Computed values

Within r2SCAN+rVV10 with HSE06 band edges, Ca4As2O (001) grown on hexagonal molybdenum ditelluride (0001) is found to have a ΔE_v (film relative to the substrate) of 0.80 eV and a ΔE_c (film relative to the substrate) of 1.45 eV.
lanthanum copper oxysulfide (001) grown on Rb2P3 (011) was studied in r2SCAN+rVV10 with HSE06 band edges, where its ΔE_v (film relative to the substrate) equals -0.60 eV and its ΔE_c (film relative to the substrate) equals 0.90 eV.